Calculated properties

[r2SCAN, harmonic] Cu3 Sn1 (P63/mmc, No. 194): top of the phonon spectrum by r2SCAN = 221 cm⁻¹, lowest phonon among the waves that double the cell (negative if imaginary) by r2SCAN = 44 cm⁻¹, ratio of the lowest phonon gap's upper edge to its lower (1 if there is no gap) by r2SCAN = 1, root-mean-square displacement of Sn along one axis at 0 K by r2SCAN = 0.0369 Å, mean frequency of Sn's vibrations by r2SCAN = 126 cm⁻¹, mean force constant of Sn by r2SCAN = 126 N/m